| compound | theory | remark | result |
|---|---|---|---|
| interface between P0.6Ta0.4O2.5 and GaN | r2SCAN with hybrid band edges | a learned potential made the glass; this method failed a lab check: barrier for electrons | conduction band lineup (P0.6Ta0.4O2.5 measured from GaN) 2.383 eV |
| cubic LaSb(100) contact to rhombohedral MoS2(0001) | r2SCAN+rVV10 with HSE06 band edges | this method failed a lab check: a barrier's change between two metals on one substrate | electron injection barrier 0.297 eV; hole injection barrier 1.11 eV |
| cubic TbHg(110) contact to tetragonal K2HgO2(110) | r2SCAN+rVV10 with HSE06 band edges | this method failed a lab check: a barrier's change between two metals on one substrate; 4f levels left out | electron injection barrier 0.10 eV; hole injection barrier 3.19 eV |
| tetragonal MoSi2(001) contact to cubic InP(110) | r2SCAN+rVV10 with HSE06 band edges | this method failed a lab check: a barrier's change between two metals on one substrate | electron injection barrier 0.31 eV; hole injection barrier 1.07 eV |
| trigonal Ta2C(01-11) contact to zinc-blende BeTe(110) | r2SCAN+rVV10 with HSE06 band edges | this method failed a lab check: a barrier's change between two metals on one substrate | electron injection barrier 1.15 eV; hole injection barrier 1.23 eV |
| fcc Cu(100) contact to tetragonal BaTiO3(100) | r2SCAN+rVV10 with HSE06 band edges | this method failed a lab check: a barrier's change between two metals on one substrate | electron injection barrier 0.120 eV; hole injection barrier 3.16 eV |
| rhombohedral PdCoO2(01-15) contact to cubic In2O3(100) | r2SCAN+rVV10 with HSE06 band edges | this method failed a lab check: a barrier's change between two metals on one substrate | electron injection barrier -0.150 eV; hole injection barrier 2.75 eV |
| bcc Mo(110) contact to monoclinic Li3TaO4(001) | r2SCAN+rVV10 with HSE06 band edges | this method failed a lab check: a barrier's change between two metals on one substrate | electron injection barrier 1.72 eV; hole injection barrier 4.44 eV |